Computed values

Q: What does GGA-PBEsol give for B4PAs2Sb [Pmm2] ((100) in-plane biaxial strain of -0.5%)?
A: The lowest zone-center optical phonon frequency (negative if imaginary) is 119.8 cm-1, the directionally averaged lattice thermal conductivity κ_L at 300 K is 213.2 W/m·K and the directionally averaged lattice thermal conductivity at 300 K without isotope scattering is 246.8 W/m·K.

Task: estimate the SG4 result for BaAlGeF [P4/nmm].
Answer: lowest zone-center optical phonon frequency (negative if imaginary) 75.27 cm-1

Q: What does optPBE-vdW give for Ba2CaPbS4 [P2/m]?
A: The lowest zone-center optical phonon frequency (negative if imaginary) is 45.44 cm-1.

Q: What does GGA-PBEsol give for Sc2AgP2O [C2/m]?
A: The lowest zone-center optical phonon frequency (negative if imaginary) is 92.71 cm-1.